First-principles data

## NpP in Fm-3m
r²SCAN-L results
unit cell volume: 185.3 Å³
number of atoms in the cell: 8

## intermetallic HfNb2Al in P4/mmm, No. 123
WC results
volume of the conventional unit cell: 71.98 Å³
number of formula units Z: 1

## intermetallic Hf2CuPd in Fm-3m, No. 225
PET-OMat-S (machine-learned potential) results
cell volume (16 atoms): 283.8 Å³

## intermetallic W2NbRu2Cu in P4mm, No. 99
PET-OMat-S (machine-learned potential) results
volume of the conventional unit cell (Z = 1): 90.51 Å³

## sodium lanthanum bismuth selenide (NaLa2BiSe2) in P-3m1, No. 164
rev-vdW-DF2 results
unit cell volume (12 atoms): 369.6 Å³

## Nb2MnIr5 in Amm2
r2SCAN results
volume of the unit cell (Z = 2): 237.1 Å³

## calcium manganese ruthenium oxide (Ca2MnRuO6) in P21/c, No. 14
r²SCAN+U results
conventional cell volume (20 atoms): 222.2 Å³

## lead cadmium sulfide (Pb2CdS3) in Immm, No. 71
PBEsol results
cell volume V (12 atoms): 284.2 Å³
volume per atom: 23.68 Å³